Computed values

Compound; Symmetry; Method; Average distance from the Rb site to its 6 nearest neighbors [Å]
Rb2OsRuF12; C2, monoclinic; GGA-PBEsol; 2.784